Task: estimate the DFT-HSE06 result for RuNiF6 (space group R-3) (remark: other calculations of this phase find no net moment).
Answer: total magnetic moment 4.0 μB/formula unit

Q: What does r2SCAN+rVV10 give for scheelite-type holmium arsenate (remark: 4f moments left out)?
A: The total magnetic moment is 0.00 μB/formula unit.

Q: What does DFT-r2SCAN give for triclinic Na2LiCoO4 (space group P-1) (remark: the magnetic order is undecided)?
A: The total magnetic moment is 2.0 μB/formula unit.

Task: estimate the PBEsol+SOC result for RuNi8 (space group I4/mmm).
Answer: total magnetic moment 5.62 μB/formula unit

Task: estimate the HSEsol result for hexagonal RbLuCl3 (space group P63/mmc).
Answer: total magnetic moment 0.00 μB/formula unit

Q: What does DFT-r2SCAN give for MoCr3Rh4 (space group I4/mmm) (remark: not the ground state; doubtful)?
A: The total magnetic moment is 6.15 μB/formula unit.

Task: estimate the DFT-PBE result for orthorhombic Fe4Zr2Ti2Ge7 (space group Fmm2) (remark: another spin order may be lower).
Answer: total magnetic moment 2.27 μB/formula unit

Q: What does DFT-r2SCAN give for tetragonal MgSnO2(OH)2 (space group P42/m)?
A: The total magnetic moment is 0.00 μB/formula unit.

Task: estimate the r2SCANh result for monoclinic Zn16TaNb7N24 (space group Pm).
Answer: total magnetic moment 0.00 μB/formula unit

Task: estimate the DFT-r2SCAN result for tetragonal Sc2OsZn (space group P4/mmm).
Answer: total magnetic moment 0.00 μB/formula unit

Q: What does DFT-r2SCAN give for triclinic KNa4Ca4(AsO4)4F (space group P1)?
A: The total magnetic moment is 0.00 μB/formula unit.

Task: estimate the r2SCAN+U result for tetragonal NaMn2FeO4 (space group I-42m).
Answer: total magnetic moment 5.00 μB/formula unit

Task: estimate the DFT-PBE result for rucklidgeite (PbBi2Te4).
Answer: total magnetic moment 0.00 μB/formula unit

Q: What does DFT (LDA) give for Nb6SnAs (space group F4132)?
A: The total magnetic moment is 0.00 μB/formula unit.

Q: What does DFT (LDA) give for hexagonal Ta2Ti3CN4 (space group P-6m2)?
A: The total magnetic moment is 0.00 μB/formula unit.

Task: estimate the DFT-r2SCAN result for triclinic Tm13In2 (space group P-1) (remark: 4f moments left out; the magnetic order is undecided).
Answer: total magnetic moment 0.00 μB/formula unit

Q: What does DFT-PBEsol give for tetragonal FeIr2Rh (space group I-4m2) (remark: other calculations of this phase find no net moment)?
A: The total magnetic moment is 2.72 μB/formula unit.

Q: What does r2SCAN+D4 give for rhombohedral Hf2Zr2C3Cl2 (space group R-3m)?
A: The total magnetic moment is 0.00 μB/formula unit.

Q: What does DFT-HSE06 give for hexagonal barium zinc germanate (BaZnGeO4) (space group P63)?
A: The total magnetic moment is 0.00 μB/formula unit.

Q: What does DFT-r2SCAN give for tetragonal FeNi9Al2 (space group P4/mmm)?
A: The total magnetic moment is 7.17 μB/formula unit.

Q: What does DFT (LDA) give for cubic BaCuTiH6 (space group F-43m) (remark: doubtful: the cells may differ in a second way, such as a distortion that only some of them made, so their differences needn't come from the stated change; another spin order may be lower)?
A: The total magnetic moment is 1.05 μB/formula unit.

Task: estimate the r2SCAN+U result for langbeinite-type Rb2Ni2(SO4)3 (remark: the magnetic order is undecided).
Answer: total magnetic moment 0.00 μB/formula unit

Task: estimate the DFT-r2SCAN result for AgBi2PdO6 (space group R3).
Answer: total magnetic moment 0.95 μB/formula unit

Task: estimate the DFT-r2SCAN result for tetragonal CuZnAsSe4 (space group I-4).
Answer: total magnetic moment 0.00 μB/formula unit